DFT results

ScRhCu2 (P4/mmm) by PBEsol+DMFT => Sommerfeld constant 1.592 mJ/(mol K²)
MoOI4 (I4/m) by PBEsol+DMFT => Sommerfeld constant 4.764 mJ/(mol K²)
ordered Hf0.5Ti0.5N (I41/amd), (001) face, 4.4 Å film by PBEsol+DMFT => Sommerfeld constant 2.634 mJ/(mol K²)
Ti6CSb (R-3) by PBEsol+DMFT => Sommerfeld constant 14.224 mJ/(mol K²)
LaCoGeN (P4/nmm) by PBEsol+DMFT => Sommerfeld constant 4.928 mJ/(mol K²)
WTi2IrO8 (Cmm2), +1.5% uniaxial strain along [001] by PBEsol+DMFT => Sommerfeld constant 8.03 mJ/(mol K²)
Ni5GaSe2 (I4/mmm) by PBEsol+DMFT => Sommerfeld constant 14.504 mJ/(mol K²)
MnWPtNi (Pmmm) by PBEsol+DMFT => Sommerfeld constant 22.552 mJ/(mol K²)
SnTaMoS6 (P3m1), at 3 GPa by PBEsol+DMFT => Sommerfeld constant 7.272 mJ/(mol K²)
NiPd (R-3m), on the lattice of NiCu by PBEsol+DMFT => Sommerfeld constant 23.76 mJ/(mol K²)
FeCo2Ni2 (R3m), -1.5% biaxial strain in the (0001) plane by PBEsol+DMFT => Sommerfeld constant 64.80 mJ/(mol K²)
IrRh2Co2Ni3 (Fmmm) by PBEsol+DMFT => Sommerfeld constant 101.84 mJ/(mol K²)
ZrV3S5Te3 (P3m1), on the lattice of ZrMo3S5Te3 by PBEsol+DMFT => Sommerfeld constant 63.68 mJ/(mol K²)
YRhGe3 (I4mm) by PBEsol+DMFT => Sommerfeld constant 3.685 mJ/(mol K²)
Ni4Zn, (110)-oriented film, about 12 Å thick ({210} on the underlying cubic axes), with Pt for the outermost Ni by PBEsol+DMFT => Sommerfeld constant 53.90 mJ/(mol K²)
SrCo2Ge2 (I4/mmm), on the lattice of SrRu2Ge2 by PBEsol+DMFT => Sommerfeld constant 25.235 mJ/(mol K²)
VCoAs (Pnma) by PBEsol+DMFT => Sommerfeld constant 16.536 mJ/(mol K²)
RuCo5 (P-62m) by PBEsol+DMFT => Sommerfeld constant 45.258 mJ/(mol K²)
Re3Pt12Ni (P4/mmm) by PBEsol+DMFT => Sommerfeld constant 75.89 mJ/(mol K²)
CaTiIrAl (P4/nmm) by PBEsol+DMFT => Sommerfeld constant 1.740 mJ/(mol K²)
NiZrGeAs (P4/nmm), +0.75% shear strain between [110] and [001] by PBEsol+DMFT => Sommerfeld constant 7.644 mJ/(mol K²)
MoZn3 (Pm-3m), (111) face, 4.4 Å film by PBEsol+DMFT => Sommerfeld constant 16.576 mJ/(mol K²)
Ca2PdO4 (Fd-3m) by PBEsol+DMFT => Sommerfeld constant 63.483 mJ/(mol K²)
HfCo6Zn5, (010)-oriented film, about 12 Å thick ({110} on the underlying cubic axes), with In for the outermost Zn by PBEsol+DMFT => Sommerfeld constant 36.05 mJ/(mol K²)